Computed values

Hf5 N6 Sc1 (space group C2/m) by r2SCAN => absorption of a small sphere in water (400 to 700 nm) 72 μm²/μm³, absorption of a small sphere in water (700 to 1350 nm) 0.64 μm²/μm³
C1 Cr1 N2 Ti2 (space group Fmm2), pressure: 8 GPa by r2SCAN => longest distance from Ti to its first shell of neighbours 2.159 Å, change in volume -2.682 %
Br5 Cd1 In1 Mn1 (space group C2/c) by r2SCAN+U+rVV10 => mean Bader basin volume (Cd) 17.3 Å³, mean Bader basin volume (Mn) 15.2 Å³, mean Bader basin volume (In) 31.9 Å³, mean Bader basin volume (Br) 37.9 Å³
monoclinic HfO₂ (space group P2₁/c), (Lu_{Hf} + Si_{Hf}) complex by PBE0 => transition level above valence band (0/-1) 1.36 eV
Nb6FeCu (space group I4/mmm) by r2SCAN => plasma frequency 4.06 eV, rms Fermi velocity 3.31 ×10⁵ m/s, resistivity times mean free path 11.2 ×10⁻¹⁶ Ω m², lowest plasma frequency 3.31 eV, highest plasma frequency 4.38 eV, resistivity times mean free path along best axis 9.88 ×10⁻¹⁶ Ω m²
Sr2Mn3As2O2 (space group I-4m2), on the lattice of Ba2Mn3As2O2 by SOGGA => net moment 0.5 μB/atom
K3NaTh2O6 (space group C2/c), O vacancy, site 8f at 0.15 0.27 0.65 by r2SCAN with HSE06 band edges (remark: further charges may be stable) => zero phonon line (electron capture at charge +2) 2.85 eV, relaxation energy (electron capture at charge +2) 0.78 eV, mean phonon energy (electron capture at charge +2) 51 meV, lower bound on the Huang Rhys factor (electron capture at charge +2) 15.5, classical barrier to nonradiative capture (electron capture at charge +2) 1.37 eV, emission peak if radiative (electron capture at charge +2) 2.07 eV
Ir1 Ru1 Ti3 (space group I4mm) by r2SCAN => energy of formation -0.8 eV/atom
S4 Si1 Sn2 (space group P2₁/c), (010) face, terminated by S over S and S, from the bulk band edges by r2SCAN+rVV10 => surface electron affinity 3.8 eV
Sn7SBr12 (space group R-3) by r2SCAN+rVV10 => electrons per atom (filled shells, Sn 5s) 2.0, band centre from the valence band top (filled shells, Sn 5s) -5.49 eV, electrons per atom (filled shells, Sn 5p) 1.5, electrons per atom (filled shells, S 3p) 4.7, band centre from the valence band top (filled shells, S 3p) -2.88 eV, electrons per atom (filled shells, Br 4p) 5.3
amorphous 96.4HfO₂·3.6Al₂O₃ by r2SCAN+rVV10 (remark: a learned potential made the glass; this method failed its lab check; its conductivities tend to be low) => Allen-Feldman thermal conductivity at 300 K 0.875 W/(m K), thermal diffusivity at 300 K 0.340 mm²/s
Au2 Mg1 Ti1 (space group Fm3̄m) by r2SCAN => calculated band gap 0.0 eV
RbCuCdF6 (space group Imma) by r2SCAN => calculated band gap 1.5 eV
Se5 Te1 (space group C2) by r2SCAN with independent particles and HSE06's gap, where absorption reaches 1 per μm (remark: by direct transitions alone, 0.05 eV above the indirect gap) => photon energy at which absorption reaches 1 per μm 1.06 eV
AlSiTe (space group R-3m) by G0W0 from r2SCAN, before the exciton => calculated band gap by G0W0, before the exciton 2.06 eV
Ag1 P2 S6 V1 (space group P2/c), (010) face, terminated by Ag over 2 S by r2SCAN+rVV10 => calculated gap at face 0.45 eV